{"compound": "hexagonal BiTlPt2", "space_group": "#187", "method": "r²SCAN", "unit-cell volume (Z = 1) [Å³]": 89.20}
{"compound": "cubic ordered K0.25Na0.75Br", "space_group": "#221", "method": "PET-OMAD-S (machine-learned potential)", "conventional cell volume (8 atoms) [Å³]": 230.4}